{"compound": "trigonal Ba2Rh3", "space_group": "P-3m1", "method": "DFT (r2SCAN)", "volume of the unit cell [Å³]": 161.8, "number of atoms in the cell": 5, "volume per atom [Å³]": 32.37}
{"compound": "2H-CrS2", "space_group": "P63/mmc", "method": "rVV10", "volume of the conventional unit cell [Å³]": 100.8, "number of atoms in the cell": 6, "volume per atom [Å³]": 16.81}